{"compound": "monoclinic Co2Ni8Pt", "space_group": "No. 12", "method": "r2SCAN", "density of electronic states g(E) within roughly 0.4 eV on either side of the Fermi level [states/eV per atom]": 1.046, "degree of spin polarisation around EF [%]": -72.38, "maximum local spin moment [μB]": 1.974}
{"compound": "cubic GeSbV6", "space_group": "No. 200", "method": "PBEsol", "density of electronic states g(E) within roughly 0.4 eV on either side of the Fermi level [states/eV per atom]": 1.143}